composition, source, Sommerfeld coefficient [×10⁻⁴ k_B/K per atom]
"Fe80Co10Zr10 (amorphous, includes extra magnetic contribution)", lab-measured, 13
"La80Ga20 (amorphous, metallic glass)", lab-measured, 7.3
Zn85Sc15 (1/1 approximant), lab-measured, 0.85
"Pd77.5Si16.5Cu6 (amorphous, metallic glass, linear term between 0.2 and 1 K)", lab-measured, 1.6
"Mo40Ru40P20 (amorphous, metallic glass)", lab-measured, 3